{"compound": "V2IrCo intermetallic", "space_group": "R-3m", "method": "PBEsol+DMFT", "remark": "not the ground state", "electronic specific heat coefficient [mJ/(mol K²)]": 63.28}
{"compound": "Ti2Mo5 intermetallic", "space_group": "R-3m", "system": "(0001) slab, slab thickness = 6.4 Å", "method": "PBEsol+DMFT", "electronic specific heat coefficient [mJ/(mol K²)]": 39.872}
{"compound": "RbMoTeO6", "space_group": "P-31c", "method": "PBEsol+DMFT", "electronic specific heat coefficient [mJ/(mol K²)]": 8.163}
{"compound": "CdPtNiPb intermetallic", "space_group": "F-43m", "method": "PBEsol+DMFT", "electronic specific heat coefficient [mJ/(mol K²)]": 5.964}